Calculated properties

compound; space group; case; functional; result
Mn2TeO6; P21212; -; r2SCAN+U; formation energy per atom -1.65 eV/atom
BCsH₄O₄; No. 90; -; HSE06 hybrid DFT; computed bandgap energy 6.76 eV
mercury hafnium fluoride (Hg₂HfF₈); No. 121; -; HSE06 hybrid DFT; computed bandgap energy 4.44 eV
Tl2UO4; P-3m1; temperature: 300; Boltzmann equation in r2SCAN+rVV10; average lattice thermal conductivity at 300 K from the Boltzmann transport equation with r2SCAN 1.94 W/m·K
F₃OPa; No. 62; -; r2SCAN+rVV10; V/N 16.2 Å3/atom
NiAs-type PV; -; double counting: fixed, kelvin: 600; PBEsol+DMFT at 600 K with a fixed double counting, paramagnetic; "paramagnetic DMFT band gap 0.0 eV; DMFT mass enhancement 1/Z 1.4; Sommerfeld parameter γ per f.u. in dynamical mean-field theory (DMFT) 5.0 mJ/(mol K²); largest long-time local moment (z component, paramagnetic DMFT) 0.4 μ_B; maximum root-mean-square z component of the instantaneous local moment in DMFT 1.88 μ_B"
K2Cd3Pb; P63/mmc; -; r2SCAN meta-GGA; "mass per unit volume 5.69 g cm⁻³; formation energy with respect to competing phases 60 meV per atom; atomisation energy per atom 1.44 eV/atom; density of states at the Fermi level 0.57 per eV per atom"
lithium nickel antimonide (LiNiSb); No. 166; -; r2SCAN meta-GGA; "energy width of the hyperbolic regime 0.03 eV; C* value in CIELAB colour space 11; L* colour parameter 78; red–green coordinate a* -2; yellowness (b*) 11; lowest of the three principal plasma energies 3.73 eV"
SrBeH4; I41/amd; -; r2SCAN meta-GGA; formation energy per atom -0.46 eV/atom
O₆TeTl₂W; No. 160; -; r2SCAN meta-GGA; V/N 16.2 Å3/atom
Nd2TeS2; P-3m1; -; r2SCAN meta-GGA; "mass per unit volume 5.47 g cm⁻³; formation energy with respect to competing phases -15 meV per atom"
HgZnS2; P3m1; -; GLLB-SC; harmonic mean of the directional hole effective masses 0.337 m₀